Simulation summary

Ba4Bi3MnO12 [Im-3m] by DFT (r2SCAN) -> mean Bader basin volume V_Bader of Ba 23.2 Å³, mean Bader basin volume V_Bader of Bi 13.4 Å³, mean Bader basin volume V_Bader of Mn 7.6 Å³, mean Bader basin volume V_Bader of O 13.8 Å³
Cl11CsHg5 [C2/m] by r²SCAN+rVV10 and r²SCAN -> band center of the strongest IR absorption 335 cm⁻¹, intensity of the strongest infrared line 449 km/mol, sum of infrared (IR) band intensities 1474 km/mol, maximum polar-mode LO frequency ωLO 357 cm⁻¹
β-AlxIn1−xGaO3 (x = 0.75)/β-AlGaO3 heterostructure, coherently strained to (010)-oriented β-Al0.75In0.25GaO3 by a dielectric-dependent hybrid + spin-orbit coupling -> Ec(second layer) - Ec(first layer) 0.562 eV, calculated band gap Eg of the first layer 5.548 eV, calculated band gap Eg of the second layer 6.134 eV
PdSnTi6 [Pm-3] by DFT (r2SCAN) -> saturation magnetic polarisation Js 0.043 T, Fermi-level spin polarization -7 %
Al2BiLaO6 [Imm2] by DFT (r2SCAN) -> La RMS displacement per axis at 0 K 0.033 angstrom, Bi RMS displacement per axis at 0 K 0.031 angstrom, Al RMS displacement per axis at 0 K 0.042 angstrom, O RMS displacement per axis at 0 K 0.055 angstrom
ordered Ga1.5Al0.5O3 [R-3] by DFT (r2SCAN) -> electron polaron coupling constant α 1.32, electron polaron binding energy 114 meV, electron-polaron mass m_pol 0.38 m0, average energy of the polar longitudinal-optic modes 85 meV
FeMnNbSc [P42/mmc], (001) biaxial strain, ε = +3% by AM05 -> V/N 14.7 A^3/atom
spinel N4Si3, point defect Va_Si, on the 16d position, fractional coordinates 0.5, 0.5, 0.5 by r²SCAN with HSE06 band edges -> N_unpaired (q = +4) 0.00, N_unpaired (q = +3) 1, N_unpaired (q = +2) 0.00, N_unpaired (q = +1) 5, N_unpaired (q = 0) 2, N_unpaired (q = -1) 3
AuLiSe2 [C2/m] by r²SCAN+rVV10 -> compression modulus 42 GPa
As3ScSe6 [C2/c] by DFT (r2SCAN) -> magnetic moment per atom 0.00 μB/atom
S2SnSr2Te2 [P21/m], electrons by HSE06 + spin-orbit coupling -> thermopower S with 1e+18 carriers/cm³ at 600 K -512 uV/K, thermopower S with 1e+19 carriers/cm³ at 600 K -316 uV/K, thermopower S with 1e+20 carriers/cm³ at 600 K -141 uV/K, thermopower S with 1e+21 carriers/cm³ at 600 K -51 uV/K
ordered Cd0.8Zn0.2Se0.4Te0.6 [Imm2] by PET-OMat-S (machine-learned potential) -> V/N 32.3 A^3/atom
NbPd4 [I4/m], (001) biaxial strain, ε = -0.5% by r²SCAN-L -> V/N 15.5 A^3/atom
Pt3Sb [I4/mmm] by r²SCAN + spin-orbit coupling (remark: The undoped crystal's own electrons and holes change the coefficient by 10 μV/K or more up to 10²¹ per cm³ at 300 K, up to 10²¹ at 600 K and up to 10²¹ at 900 K, and the second set's often at heavier doping and lower temperature too. Those values, of which some even have their sign reversed, hang on the overlap, and on giving electrons and holes the same relaxation time. HSE06 gives these bands no gap) -> intrinsic S at room temperature (DOS scattering model) -30 uV/K, intrinsic S at T = 600 K (DOS scattering model) -43 uV/K, intrinsic S at T = 900 K (DOS scattering model) -47 uV/K
Nb3C4 [Immm] by hybrid DFT (HSE06) -> compression modulus 283 GPa
La5PtTe4 [I4/mmm] by r²SCAN+rVV10 -> La-5d N(EF) per eV per La atom 1.11, La-4f N(EF) per eV per La atom 0.13, Pt-5d N(EF) per eV per Pt atom 0.18, Te-5s N(EF) per eV per Te atom 0.002, Te-5p N(EF) per eV per Te atom 0.056
BPt [R-3m], (01-12) surface plane, B-terminated, with Pt beneath by DFT (r2SCAN) -> displacement of surface boron atoms away from the middle of the slab -0.26 angstrom
Sc3TaFe8 [P3m1] by r²SCAN + spin-orbit coupling -> magnetocrystalline anisotropy coefficient 1.45 MJ/m³, MAE 0.19 meV per magnetic atom, anisotropy field Ba 3.8 T, hardness parameter κ 1.39, theoretical maximum energy product 187 kJ/m³, spin magnetisation 0.97 T
N8Y2Zr5 [R-3m] by DFT (r2SCAN) -> compression modulus 205 GPa
Al5V4 [C2/m] by DFT (r2SCAN) -> elastic constant C44 131 GPa, elastic constant C55 91.2 GPa, elastic constant C66 119 GPa, elastic constant C15 -24.4 GPa, elastic constant C25 15.9 GPa, elastic constant C35 25.3 GPa
alpha-cristobalite O2Si by G0W0+BSE -> EB of the lowest-lying direct exciton 1.383 eV, index of refraction at 589 nm (excitons included) 1.459; vs measured: refractive index = 1.484 (α-cristobalite, at 589.2 nm); O2Si (α-quartz, P3121): exciton binding energy = 0.6 eV (single crystal, approximate, absorption edge minus first exciton peak)
Pd6Pt2V [Fmmm] by DFT (r2SCAN) (remark: metallic, and in good metals electrons carry most of the heat) -> ratio of bulk to shear moduli (K/G) 3.12, compressional wave velocity 4.71 km s⁻¹, speed of sound (transverse waves) 2.23 km s⁻¹, average sound velocity 2.51 km s⁻¹, Debye temperature 305 K, glass limit of κ_lat 0.85 W/(m·K)
BaS2 [C2/c], point defect Va_Ba by r²SCAN+rVV10 with HSE06 band edges (remark: further charges may be stable) -> ε(2+/+) − Ev 0.03 eV, Ec − ε(2+/+) 2.68 eV, ε(+/0) − Ev 0.50 eV, Ec − ε(+/0) 2.21 eV, ε(0/−) − Ev 0.90 eV, Ec − ε(0/−) 1.81 eV
B2LaRhRu2 [Cmmm], lattice parameters set to YRu2RhB2 values by DFT-PBEsol -> average DOS within approximately ±0.2 eV of the Fermi level 0.476 states/eV per atom, orientationally averaged unscreened plasma frequency 4.295 eV, bulk resistivity × MFP, directional mean 12.52 10⁻¹⁶ Ω m²
Ga2Se3 [I41md] by r²SCAN and r²SCAN+rVV10 (remark: signs depend on the cell's orientation) -> Pockels tensor component r33 (electronic part) -1.39 pm/V, Pockels tensor component r13 (electronic part) 0.40 pm/V, Pockels tensor component r51 (electronic part) 0.43 pm/V
Ir5Rh4 [I4/mmm] by DFT (r2SCAN) -> compression modulus 334 GPa
GdBi17As6Te17S [P1] by r²SCAN+rVV10 (remark: the magnetic order is undecided) -> max. atomic moment 7.03 μ_B, saturation magnetic polarisation Js 0.06 T, FM stabilisation energy against the most favourable competing order -1 meV per magnetic atom
La5Nb2O12 [C2/m] by r²SCAN and HSE06 -> ε_inf 4.55, ε_ion 15.9, refraction index 2.13, Δn 0.405, electronic zero-frequency reflectivity R(0) 0.131, electronic polarisability 38.4 Å³ per formula unit
NbO4Zr [I41md] by PBEsol+U -> peak electromechanical coupling k² of the shear thickness mode 0.1 %, thin-film piezo coefficient e31f (max.) 0.26 C m⁻², energy-harvesting figure of merit FOM_max 0.2 GPa
AlCo2Gd2 [Immm] by DFT (r2SCAN) -> zz component of the Gd electric-field-gradient tensor in its principal axis system -12.4 ×10²¹ V/m², asymmetry parameter of the electric field gradient at Gd 0.79, abs(CQ) for Gd 380 MHz, highest NQR transition frequency for Gd 209 MHz, zz component of the Co electric-field-gradient tensor in its principal axis system 0.94 ×10²¹ V/m², asymmetry parameter of the electric field gradient at Co 0.90
Ga5La4Pd2 [P2/m] by DFT (r2SCAN) (remark: metallic, and in good metals electrons carry most of the heat) -> ratio of bulk to shear moduli (K/G) 2.85, compressional wave velocity 3.66 km s⁻¹, speed of sound (transverse waves) 1.79 km s⁻¹, average sound velocity 2.01 km s⁻¹, Debye temperature 207 K, glass limit of κ_lat 0.48 W/(m·K)
Ir2La4Pt [I-42d] by DFT (r2SCAN) -> interband imaginary permittivity ε″ at 0.5 eV 76, interband imaginary permittivity ε″ at 0.75 eV 50, interband imaginary permittivity ε″ at 1 eV 39, interband imaginary permittivity ε″ at 1.25 eV 35, interband imaginary permittivity ε″ at 1.5 eV 25, interband imaginary permittivity ε″ at 2 eV 12